Simulation summary

1. CoFe3Mn2Ni4 (P4mm): DFT (PBE) (remark: another spin order may be lower) magnetic moment per formula unit 12.80 μB
2. Al2V3Mo7O18 (P1): r2SCAN+U magnetic moment per formula unit 3.0 μB
3. LaPdBi (F-43m): r2SCAN meta-GGA magnetic moment per formula unit 0.00 μB
4. NiSi3 (P21/m): r2SCAN+rVV10 magnetic moment per formula unit 0.00 μB
5. CoNb2Ni3 (P63/mmc): HSE06 hybrid DFT magnetic moment per formula unit 5.11 μB
6. PbSc2Se4 (Pnma): r2SCAN+rVV10 magnetic moment per formula unit 0.00 μB
7. OSc3Ti (Pm-3m): r2SCAN+rVV10 magnetic moment per formula unit 0.00 μB
8. MgNi2O3 (Immm): HSE06 hybrid DFT magnetic moment per formula unit 0.00 μB
9. F18H3Li2NaTi3 (P1): r2SCAN0 magnetic moment per formula unit 0.00 μB
10. As3RbZn4 (R-3m): r2SCAN meta-GGA magnetic moment per formula unit 0.00 μB
11. Sr3Fe2TeO9 (P-3m1): r2SCAN+U magnetic moment per formula unit 0.00 μB
12. Cu2Gd (P6/mmm): DFT (PBE) magnetic moment per formula unit 0.00 μB
13. C4ScTi3 (Pm-3m): r2SCAN meta-GGA magnetic moment per formula unit 0.00 μB
14. AcOSe (Cmce): r2SCAN meta-GGA magnetic moment per formula unit 0.00 μB
15. Mn7Sn (Amm2): r2SCAN meta-GGA magnetic moment per formula unit 4.2 μB
16. La5Ge3 (P63/mcm): r2SCAN meta-GGA magnetic moment per formula unit 1.33 μB
17. NbTe4Zr (P2/m): r2SCAN+D4 (remark: the magnetic order is undecided) magnetic moment per formula unit 0.00 μB
18. Fe8Co2Ge (C2/m): r2SCAN meta-GGA magnetic moment per formula unit 24.94 μB
19. CoFeMoPb (F-43m): DFT (PBEsol) (remark: another spin order may be lower) magnetic moment per formula unit 2.91 μB
20. AlLiNi3O5 (Cm): r2SCAN+U magnetic moment per formula unit 0.00 μB
21. BaRh (Cmcm): DFT (PBE) magnetic moment per formula unit 0.00 μB
22. CoLaSi2 (Cmcm): HSE06 hybrid DFT (remark: other calculations of this phase find no net moment) magnetic moment per formula unit 0.79 μB
23. CsCoBr3 (P63/mmc): r2SCAN+U+rVV10 magnetic moment per formula unit 0.00 μB
24. SeSi2 (P21212): r2SCAN+rVV10 magnetic moment per formula unit 0.00 μB